Q: What does DFT-r2SCAN give for monoclinic yttrium scandium hafnium arsenide Y₂ScHfAs₄ [P2/m, #10]?
A: The absolute value of the nuclear quadrupole coupling constant of hafnium is 205 MHz and the position of the highest-frequency peak in the hafnium NQR spectrum is 42.7 MHz.

Task: estimate the DFT-r2SCAN result for tetragonal intermetallic TiCo₃Ga₂ [P4/mmm, #123].
Answer: absolute value of the nuclear quadrupole coupling constant of gallium 9.09 MHz and position of the highest-frequency peak in the gallium NQR spectrum 4.55 MHz